DFT-PBE gives hexagonal yttrium silver oxide (YAgO₂) in P6₃/mmc, no. 194 a unit cell volume (Z = 2) of 134.5 Å³. r2SCAN+D4 gives alpha-AgGaO2 in R-3m a volume of the unit cell (hexagonal axes) of 142.8 Å³ and a number of atoms in the cell of 12. DFT-PBEsol gives monoclinic Sr₄Sn₂SiGe₃ in Cm, no. 8 a cell volume of 539.4 Å³ and a number of formula units Z of 2. hybrid DFT (HSE06) predicts that trigonal ordered In₀.₅Ga₀.₅As in P3m1, no. 156 has a unit cell volume (4 atoms) of 102.8 Å³. hybrid DFT (HSE06) gives orthorhombic zirconium ruthenium nickel germanide (Zr₂Ru₃NiGe₃) in Amm2, no. 38 a unit cell volume of 277.2 Å³ and a number of atoms in the cell of 18. DFT (LDA) gives tetragonal Ga₂AlBAs₄ in P-42m, no. 111 a unit cell volume (Z = 1) of 157.1 Å³. DFT (r2SCAN) predicts that hexagonal cobalt tungsten nitride (CoWN₂) in P6₃/mmc, no. 194 has a volume of the unit cell of 77.20 Å³, a number of atoms in the cell of 8 and a volume per atom of 9.650 Å³. DFT (r2SCAN) predicts that monoclinic PtPd₂Ni₆ intermetallic in C2/m, no. 12 has a volume of the unit cell (Z = 2) of 219.6 Å³. PET-OMat-S+D3(BJ) (machine-learned potential) predicts that trigonal MgS (magnesium monosulfide) in P3m1, no. 156 has a cell volume (20 atoms) of 444.9 Å³ and a volume per atom of 22.25 Å³. DFT-PBEsol predicts that monoclinic calcium hafnium zirconium nitride (CaHfZrN₃) in C2/m, no. 12 has a cell volume V of 294.2 Å³ and a number of atoms in the cell of 24. r2SCAN+rVV10 predicts that CuSi2P3 in Cc has a conventional cell volume of 425.0 Å³ and a number of formula units Z of 4. DFT-PBEsol predicts that trigonal V₂C (vanadium hemicarbide) in P-3m1, no. 164 has a conventional cell volume of 31.96 Å³, a number of formula units Z of 1 and a volume per atom of 10.65 Å³.